RaGdAuSe3 in Cmcm was studied in r²SCAN+rVV10, where its centre of gravity of the occupied Se 4p states with respect to the top of the valence band equals -2.53 eV.

Rb2InBr3 in C2/c was studied in r²SCAN+rVV10, where its avg. Bader vol. (Rb) equals 29.4 Å3, its avg. Bader vol. (In) equals 34.7 Å3 and its avg. Bader vol. (Br) equals 44.6 Å3.

Within PBE0, carbon on the oxygen site neighboring aluminum on the gallium site in β-gallia (remark: Al_Ga–C_O(+2) has rearranged away from the named sites; the host may rearrange around Al_Ga–C_O(+2); the host may rearrange around C_O(+2)) is found to have a pairing energy ((Al_Ga–C_O)^{••} formed from Al_Ga^{×} + C_O^{••}, positive means attraction) of -0.16 eV.

Ca4TiN4 in P-1 was studied in HSE06, where its optical dielectric constant equals 5.26, its refractive index equals 2.29, its Δn equals 0.066, its below-bandgap Fresnel reflectance equals 0.154 and its electronic polarizability equals 19.8 Å³ per formula unit.